Calculated properties

Ta2GaC in R-3m was studied in DFT-PBEsol, where its volume equals 14.2 Å³ per atom. Within DFT-PBEsol, HfRu3N4 in Pm-3m, #221 is found to have a lowest optical phonon at the zone centre (negative if imaginary) of -404.4 cm⁻¹. Zr3PN6 in Cmc21 was studied in DFT-r2SCAN, where its elastic constant (C11) equals 395 GPa, its elastic constant (C12) equals 88.4 GPa, its elastic constant (C13) equals 157 GPa, its elastic constant (C22) equals 337 GPa, its elastic constant (C23) equals 141 GPa and its elastic constant (C33) equals 386 GPa. Within DFT-r2SCAN, CdIn4As4Se in R3m, #160 is found to have a shear modulus of 26 GPa and a Young's modulus of 67 GPa. Pd2AuAs in Cmcm was studied in DFT-r2SCAN, where its nearest neighbours (Pd–As) equals 2.48 Å and its nearest neighbours (Au–As) equals 2.87 Å. Within r2SCAN + SOC, conduction-band electrons in D022 niobium trialuminide (remark: The undoped crystal's own electrons and holes change the coefficient by 10 μV/K or more up to 10²⁰ per cm³ at 300 K, up to 10²⁰ at 600 K and up to 10²¹ at 900 K, and the second set's often at heavier doping and lower temperature too. Those values, of which some even have their sign reversed, hang on the overlap, and on giving electrons and holes the same relaxation time. HSE06 gives these bands no gap) is found to have a highest power factor over relaxation time (300 K) of 1.1 ×10¹⁰ W/(m K² s), a highest power factor over relaxation time (600 K) of 3.3 ×10¹⁰ W/(m K² s) and a highest power factor over relaxation time (900 K) of 5.8 ×10¹⁰ W/(m K² s). Within r2SCAN+U, PbCuIrO5 in C2/m is found to have a states at Fermi level with spin-orbit coupling of 0.21 per eV per atom. Within r2SCAN + SOC, thiospinel CuV2S4 is found to have an orbital moments (spins along a, Cu) of 0.011 μB and an orbital moments (spins along a, V) of -0.031 μB. Ca4MgGa3 in P4/mmm, #123 was studied in DFT-r2SCAN, where its energy of formation equals -0.38 eV per atom. YSc2Fe9 in R-3m, #166 was studied in DFT-r2SCAN, where its shear modulus equals 63.8 GPa, its Young's modulus equals 162 GPa, its Poisson ratio equals 0.27, its density equals 6.42 g/cm³, its hydrostatic bulk modulus equals 116 GPa and its universal anisotropy index equals 0.13. BeSiB in F-43m was studied in HISS, where its volume equals 9.6 Å³ per atom. ScPdZn in I4mm was studied in DFT-r2SCAN, where its colour CIELAB (L*) equals 73, its colour CIELAB (a*) equals -3, its colour CIELAB (b*) equals 7 and its colour CIELAB (C*) equals 7.